Computed values

When V₄SiO₁₀ (P4₂/m) is calculated with r²SCAN+U, the unit cell volume (30 atoms) is 281.4 Å³. When Si₃Ge₂Sn (I4̄m2) is calculated with LDA, the unit cell volume (Z = 2) is 270.0 Å³. When Zn3HgS4 (P-43m) is calculated with r2SCAN, the unit cell volume (8 atoms) is 168.2 Å³. When TcIrAl₂ (Fm3̄m) is calculated with r2SCAN, the unit cell volume is 217.4 Å³ and the number of formula units Z is 4. When Ga₂TeSe (R3m) is calculated with revPBE+D3, the unit cell volume (hexagonal axes) is 343.8 Å³ and the number of formula units Z is 3. When C₇H₁₆N₈O₄S₂ (C2) is calculated with r²SCAN+rVV10, the unit cell volume (Z = 4) is 1370 Å³. When MnNi₅Sn₂N₂ (I4/mmm) is calculated with SevenNet-l3i5 (machine-learned potential), the unit cell volume (20 atoms) is 239.8 Å³ and the volume per atom is 11.99 Å³. When RuNiRh (I4mm) is calculated with r2SCAN, the unit cell volume (Z = 2) is 75.90 Å³.